{"formula": "clinosafflorite (cobalt diarsenide)", "xc": "HSE06", "calculated Eg^dir [eV]": 0.40, "experimental value": "band gap 0.35 eV (thermal gap, approximate)"}
{"formula": "Mg-Cu-Zn compound Mg5CuZn4", "sg": "P4/mmm, no. 123", "xc": "r2SCAN", "elastic constant C11 [GPa]": 72.2, "elastic constant C12 [GPa]": 55.7, "elastic constant C13 [GPa]": 56.7, "elastic constant C33 [GPa]": 66.6, "elastic constant C44 [GPa]": 55.2, "elastic constant C66 [GPa]": 56.5}
{"formula": "La-Mg-Ir compound LaMg8Ir4", "sg": "I4/mmm, no. 139", "xc": "r2SCAN", "La 5d projected DOS at the Fermi level (states/eV per La atom)": 0.99, "La 4f projected DOS at the Fermi level (states/eV per La atom)": 0.047, "Ir 5d projected DOS at the Fermi level (states/eV per Ir atom)": 0.57}
{"formula": "Ba-Zn-Sn compound BaZn4Sn3", "sg": "P4/mmm, no. 123", "xc": "r2SCAN", "formation energy from the elements [eV per atom]": -0.3}
{"formula": "In2Mo2O9", "sg": "P21/m", "xc": "PET-MAD, harmonic, on a structure that the potential relaxed and DFT didn't", "minimum optical mode frequency at Γ from a machine-learning force field (MLFF, imaginary modes negative) [cm-1]": 36, "highest Γ-point phonon frequency without LO-TO splitting (machine-learning potential) [cm-1]": 969, "minimum phonon frequency over cell-doubling q-points with a machine-learned interatomic potential (negative values denote imaginary frequencies) [cm-1]": 20, "MLIP minimum phonon frequency ω_min (negative if imaginary, otherwise 0) [cm-1]": 0, "highest phonon frequency from a machine-learned interatomic potential [cm-1]": 987, "mean phonon frequency ⟨ω⟩ (MLIP) [cm-1]": 370}
{"formula": "rubidium lead chloride (Rb2PbCl4)", "sg": "Pbam, no. 55", "xc": "r2SCAN+rVV10", "rubidium 4p occupation number per atom": 6.0, "rubidium 4p band centre (filled states only, valence band top at zero) [eV]": -9.12, "lead 6s occupation number per atom": 2.0, "lead 6s band centre (filled states only, valence band top at zero) [eV]": -5.94, "lead 6p occupation number per atom": 1.2, "chlorine 3p occupation number per atom": 5.6}
{"formula": "VPd12", "sg": "Im-3", "case": "Au substituting for Pd, 1 in 24", "xc": "r2SCAN", "length of lattice vector a [Å]": 7.354, "mean distance between the dopant and its 11 nearest neighbours [Å]": 2.770, "change in cell volume per atom [%]": 0.678}
{"formula": "MnCoRhGe", "sg": "F-43m", "xc": "r2SCAN + SOC", "mL(Mn) with spins along the a direction [μB]": 0.016, "mL(Co) with spins along the a direction [μB]": 0.033, "mL(Rh) with spins along the a direction [μB]": -0.007}
{"formula": "YPd6Cu6", "sg": "Immm", "xc": "r2SCAN", "width of the photon-energy range with hyperbolic dispersion [eV]": 0.00, "⟨ε2^inter⟩ (800–2500 nm)": 31}
{"formula": "cobalt beryllium boride (Co2BeB2)", "sg": "Cmmm, no. 65", "xc": "r2SCAN", "density [g cm⁻³]": 6.33, "energy above the lowest-energy combination of other phases [meV per atom]": 73, "cohesive energy [eV per atom]": 5.32, "density of states at the Fermi level [per eV per atom]": 0.26}
{"formula": "zirconium orthosilicate", "sg": "I4_1/amd, no. 141", "xc": "PBEsol, Reuss's bound at 300 K, on the crystal relaxed again in that", "compression modulus [GPa]": 211, "experimental value": "bulk modulus 227 GPa (zircon, single crystal, linear P-V fit, static compression XRD)"}
{"formula": "yttrium zirconium oxide (Y2ZrO5)", "sg": "Pnma, no. 62", "xc": "an optimally tuned hybrid (PBE-based)", "tuned short-range exact-exchange admixture [%]": 25.5, "position variance ⟨r²⟩ − ⟨r⟩² of the tuning Wannier function [Å²]": 1.20}
{"formula": "indium gallium phosphide (InGa2P3)", "sg": "Imm2, no. 44", "xc": "r2SCAN+rVV10", "calculated Eg^dir [eV]": 1.74}
{"formula": "Ti2Sn3S6Se4", "sg": "P-1, no. 2", "case": "chlorine replacing sulfur (Cl_{S}) (next to 1 Ti), site fraction 1/12", "xc": "PET-MAD-S 1.6 (machine-learned potential)", "remark": "doubtful: it includes the strain energy of another functional's geometry", "substitutional energy [eV]": -1.0}
{"formula": "GeSe(100) (Pnma)/SrMg2As2(0001) (P-3m1) interface", "xc": "r2SCAN+rVV10", "separation work [J/m^2]": 0.657, "shortest interatomic distance across the interface [Å]": 2.70, "interface dipole (ID) [eV]": 0.706}
{"formula": "Fe-Ni-Ga compound Fe3Ni4Ga", "sg": "I4/mmm, no. 139", "xc": "r2SCAN", "shear modulus [GPa]": 80.0, "E [GPa]": 210, "Poisson's ratio ν": 0.31, "density [g cm⁻³]": 8.58, "B [GPa]": 186, "universal anisotropy index A^U": 1.0}